{"formula": "CdZn8", "sg": "I4/mmm", "xc": "PBEsol", "volume of the unit cell (Z = 2) [Å³]": 269.9, "volume per atom [Å³]": 14.99}
{"formula": "RbCrH2O", "sg": "Ama2, No. 40", "xc": "HSE06", "volume of the unit cell [Å³]": 309.4, "number of formula units Z": 4}
{"formula": "Mn2HfSe4", "sg": "P-3m1, No. 164", "xc": "r2SCAN+rVV10", "cell volume V [Å³]": 172.3, "number of formula units Z": 1, "volume per atom [Å³]": 24.62}
{"formula": "WNbCN", "sg": "Pmm2, No. 25", "xc": "PBEsol", "volume of the conventional unit cell (Z = 2) [Å³]": 84.11}
{"formula": "SrYAgSeTe2", "sg": "Cmcm, No. 63", "xc": "r2SCAN+D3(BJ)-ATM", "unit cell volume (24 atoms) [Å³]": 685.7, "volume per atom [Å³]": 28.57}
{"formula": "Y2Sc2InN5", "sg": "C2/m, No. 12", "xc": "r2SCAN", "unit cell volume (Z = 4) [Å³]": 520.1}
{"formula": "TiRe2S4Se2", "sg": "P3m1", "xc": "r2SCAN+D3(BJ)", "unit cell volume [Å³]": 180.0, "number of formula units Z": 1}
{"formula": "CrNi9Sb2", "sg": "P4/mmm, No. 123", "xc": "r2SCAN", "unit cell volume (12 atoms) [Å³]": 144.7}
{"formula": "CaIr2As2", "sg": "P3_221, No. 154", "xc": "r2SCAN", "volume of the unit cell (Z = 3) [Å³]": 298.8, "volume per atom [Å³]": 19.92}
{"formula": "CoRh5Ir2", "sg": "I4/mmm", "xc": "r2SCAN", "unit cell volume [Å³]": 217.4, "number of formula units Z": 2}
{"formula": "Cs3PtO2", "sg": "P4_2/mnm, No. 136", "xc": "MACE-MPA-0 (machine-learned potential)", "cell volume V (12 atoms) [Å³]": 350.2, "volume per atom [Å³]": 29.18}
{"formula": "K2NaLaF6", "sg": "P4/mbm, No. 127", "xc": "r2SCAN", "cell volume (Z = 2) [Å³]": 359.7}
{"formula": "wurtzite mercuric sulfide", "xc": "PET-OMAD-S (machine-learned potential)", "unit-cell volume (4 atoms) [Å³]": 101.3}
{"formula": "K3BP2", "sg": "C2/c, No. 15", "xc": "PBEsol", "unit cell volume (Z = 4) [Å³]": 674.2}
{"formula": "Al5As3PSb", "sg": "Cm, No. 8", "xc": "r2SCAN", "unit cell volume (20 atoms) [Å³]": 471.0}
{"formula": "TlGeVO5", "sg": "P3_1, No. 144", "xc": "r2SCAN+rVV10", "unit cell volume (24 atoms) [Å³]": 401.3, "volume per atom [Å³]": 16.72}